Calculated properties

## La2Ag3AuSi4 in C222, at 3 GPa
PET-MAD-S 1.6 (machine-learned potential) results
lowest q = 0 optical phonon frequency ν_opt (minus sign if imaginary): 72.77 cm^-1

## orthorhombic PbSe2TeZn2 in Immm, #71
PET-OMAD-S (machine-learned potential) results
lowest q = 0 optical phonon frequency ν_opt (minus sign if imaginary): -120.7 cm^-1

## ZrWIr6 in P-6m2
PBEsol results
lowest q = 0 optical phonon frequency ν_opt (minus sign if imaginary): 107.8 cm^-1
ab-plane electron-phonon resistivity at room temperature: 11.34 μΩ·cm
phonon-limited electrical resistivity ρc at room temperature: 9.382 μΩ·cm
electron-phonon mass enhancement parameter λ: 0.244
electron mean free path at room temperature: 14.21 nm

## CdI2-type hafnium diselenide, uniaxial ε_[1-100] = +1.6%, ε⊥ = 0
vdW-DF3-opt1 results
lowest q = 0 optical phonon frequency ν_opt (minus sign if imaginary): 92.42 cm^-1